According to r²SCAN, orthorhombic Bi2 Ca1 O5 in Pbca, No. 61 has a cell volume V (64 atoms) of 983.0 Å³ and a volume per atom of 15.36 Å³. According to r²SCAN+U+rVV10, RbVBrCl4 in C2/m has a volume of the conventional unit cell (28 atoms) of 929.0 Å³ and a volume per atom of 33.18 Å³. According to PET-OMat-S (machine-learned potential), orthorhombic Al5 As3 Ga1 P3 in Pmm2, No. 25 has a cell volume (12 atoms) of 266.0 Å³. At the GGA-PBE level, nickeline (NiAs) shows a unit-cell volume (4 atoms) of 58.23 Å³ and a volume per atom of 14.56 Å³. At the r²SCANh level, thortveitite-type In2Ge2O7 in C2/m, No. 12 shows a unit-cell volume (Z = 2) of 282.9 Å³. At the HSE level, triclinic In3 P1 Se3 Te1 Zn1 in P1, No. 1 shows a cell volume V of 258.5 Å³, a number of atoms in the cell of 9 and a volume per atom of 28.72 Å³. At the r²SCAN level, RePd5Ge in P4/mmm (remark: doubtful: the run may have ended in a false, metastable or unconverged electronic or spin state) shows a volume of the unit cell of 108.0 Å³ and a number of formula units Z of 1. At the r²SCAN level, tetragonal Ag1 N1 Ni2 Pd1 in P4/mmm, No. 123 shows a volume of the conventional unit cell (Z = 1) of 60.55 Å³.